MACE-MPA-0 (machine-learned potential) predicts that HfWCSi (space group R3m) has a cell volume V (hexagonal axes, 12 atoms) of 168.5 Å³ and a volume per atom of 14.04 Å³.
r2SCAN predicts that ordered In$_{0.2}$Al$_{0.8}$As (space group I$\bar{4}$) has a unit cell volume of 477.0 Å³, a number of atoms in the cell of 20 and a volume per atom of 23.85 Å³.
PBE predicts that tin tungsten oxide (SnWO$_{5}$) (space group I4mm) has a unit cell volume (14 atoms) of 267.7 Å³ and a volume per atom of 19.12 Å³.
r2SCAN gives WSO$_{2}$ (space group P4/mmm) a cell volume V (4 atoms) of 68.16 Å³.
MS0 predicts that TaO$_{2}$ (tantalum dioxide) (space group P2$_{1}$/c) has a conventional cell volume (12 atoms) of 139.7 Å³ and a volume per atom of 11.64 Å³.
vdW-DF-cx predicts that LiSbS2 (space group C2/c) has a cell volume (Z = 4) of 319.0 Å³.
PBE+U predicts that platinum nickel vanadium oxide (PtNiV$_{2}$O$_{6}$) (space group Pbam) has a volume of the conventional unit cell of 219.8 Å³, a number of formula units Z of 2 and a volume per atom of 10.99 Å³.
r2SCAN predicts that Ti$_{3}$Ni$_{3}$BP$_{2}$ (space group P$\bar{6}$2m) has a unit cell volume (Z = 1) of 105.0 Å³ and a volume per atom of 11.67 Å³.
PBEsol gives KInP$_{2}$S$_{7}$ (space group C2) a cell volume of 544.1 Å³, a number of formula units Z of 2 and a volume per atom of 24.73 Å³.
HSE06 predicts that yttrium indium aluminum nitride (YIn$_{3}$AlN$_{5}$) (space group Imm2) has a unit-cell volume of 296.1 Å³ and a number of formula units Z of 2.
r2SCAN predicts that thallium titanium bromide (Tl$_{2}$TiBr$_{6}$) (space group C2/m) has a cell volume (Z = 2) of 562.5 Å³.
PBEsol predicts that NbMo2 (space group I4/mmm) has a unit-cell volume of 95.98 Å³ and a number of atoms in the cell of 6.
r2SCAN predicts that Fe$_{3}$GaAl intermetallic (space group R$\bar{3}$m) has a volume of the conventional unit cell (hexagonal axes) of 409.8 Å³ and a number of formula units Z of 6.
PBE gives cadmium magnesium sulfide (Cd$_{5}$MgS$_{6}$) (space group Cm) a volume of the conventional unit cell (24 atoms) of 613.2 Å³ and a volume per atom of 25.55 Å³.
r2SCAN predicts that Pt$_{3}$Ga intermetallic (space group I4/mcm) has a unit cell volume (Z = 4) of 239.6 Å³.
PBEsol predicts that ordered Cd$_{0.5}$Zn$_{0.5}$Te (space group P3m1) has a volume of the conventional unit cell of 124.0 Å³, a number of atoms in the cell of 4 and a volume per atom of 31.01 Å³.
rSCAN gives Li$_{2}$PtGa intermetallic (space group F$\bar{4}$3m) a conventional cell volume (Z = 4) of 217.8 Å³ and a volume per atom of 13.61 Å³.
PET-OMat-S (machine-learned potential) gives CSi$_{11}$ (space group Cm) a cell volume V of 442.4 Å³, a number of atoms in the cell of 24 and a volume per atom of 18.43 Å³.
vdW-DF3-opt2 predicts that Cd2Sn3O8 (space group C2/m) has a unit-cell volume (26 atoms) of 359.0 Å³.
HSE06 gives Ge$_{5}$C (space group P3m1) a cell volume (Z = 1) of 115.1 Å³ and a volume per atom of 19.19 Å³.
vdW-DF3-opt2 gives CeCoIn$_{5}$ intermetallic (space group P4/mmm) a conventional cell volume (Z = 1) of 158.1 Å³.
r2SCAN predicts that calcium gold silicide (Ca$_{2}$Au$_{6}$Si$_{3}$) (space group R$\bar{3}$c) has a volume of the unit cell (hexagonal axes) of 1242 Å³ and a number of formula units Z of 6.
r2SCAN predicts that Hg$_{4}$S$_{3}$Te (space group P$\bar{4}$m2) has a cell volume of 225.9 Å³ and a number of formula units Z of 1.
HSE06 predicts that cadmium silicon phosphide chalcopyrite has a unit cell volume (Z = 4) of 339.2 Å³.
PET-OMat-S (machine-learned potential) gives InAg4Sn (space group C2/m) a unit-cell volume of 240.9 Å³, a number of formula units Z of 2 and a volume per atom of 20.08 Å³.
PBE+D3(BJ) predicts that BiSbTe$_{3}$ (space group R3m) has a cell volume V (hexagonal axes) of 487.9 Å³, a number of formula units Z of 3 and a volume per atom of 32.53 Å³.
r2SCAN+rVV10 gives FePTe (space group P2$_{1}$/c) a unit cell volume of 196.9 Å³ and a number of atoms in the cell of 12.
MACE-MPA-0 (machine-learned potential) predicts that NaBiSe2 (space group R-3m) has a cell volume (hexagonal axes) of 332.3 Å³ and a number of formula units Z of 3.
rev-vdW-DF2 predicts that Re$_{2}$STe$_{3}$ (space group P$\bar{3}$m1) has a unit-cell volume of 271.9 Å³ and a number of formula units Z of 2.
LDA predicts that BaTlSCl (space group R3m) has a unit cell volume (hexagonal axes, Z = 3) of 372.9 Å³.
PBE gives chromium zinc germanide (Cr$_{7}$Zn$_{6}$Ge$_{2}$) (space group Fd$\bar{3}$m) a unit cell volume of 1778 Å³ and a number of atoms in the cell of 120.
PBEsol predicts that Si$_{5}$GeN$_{8}$ (space group Cc) has a unit-cell volume of 605.4 Å³, a number of formula units Z of 4 and a volume per atom of 10.81 Å³.